Q: What does rev-vdW-DF2 give for Sr3CdS4 [Pm-3m]?
A: The lowest q = 0 optical phonon frequency ν$_{opt}$ (minus sign if imaginary) is -65.82 1/cm.